Computed values

Cd5S3Se2 in R-3m; PET-MAD-S 1.6 (machine-learned potential); unit cell volume (hexagonal axes): 637.3 Å³; number of formula units Z: 3
YLuSrO4 in P-6; DFT-r2SCAN; unit cell volume: 302.8 Å³; number of atoms in the cell: 21
CsAcS2 in P63/mmc; DFT-r2SCAN; unit cell volume: 281.4 Å³; number of atoms in the cell: 8
AuRhV6 in Pm-3; DFT-r2SCAN; unit-cell volume (8 atoms): 111.0 Å³; volume per atom: 13.87 Å³
In2Rh in Fm-3m; DFT-r2SCAN; unit cell volume (Z = 4): 252.5 Å³; volume per atom: 21.04 Å³
NbHfSiGe in P21/m; optB88-vdW; unit-cell volume: 137.8 Å³; number of atoms in the cell: 8
Zn5Sm in P6/mmm; DFT-PBE; volume of the unit cell (Z = 1): 105.1 Å³; volume per atom: 17.52 Å³
WRu5Si4 in P4/mmm; DFT-r2SCAN; unit cell volume: 127.8 Å³; number of atoms in the cell: 10; volume per atom: 12.78 Å³
Hg2AgCsSi2Te6 in P-1; r²SCAN+rVV10; cell volume V (Z = 2): 840.7 Å³
V12O29 in C2/m; r²SCAN+U; unit-cell volume (Z = 2): 964.3 Å³; volume per atom: 11.76 Å³
ordered K0.5Na0.5Mg0.25Zn0.75P in Fmm2; DFT-PBEsol; volume of the unit cell (48 atoms): 1014 Å³; volume per atom: 21.13 Å³
CdGeTeO6 in P312; DFT-PBEsol; unit cell volume (9 atoms): 107.9 Å³